| crystal | space group | functional | calculated minimum direct energy gap [eV] |
|---|---|---|---|
| Mg3Be4Te7 | P21 | HSE06 hybrid DFT | 3.34 |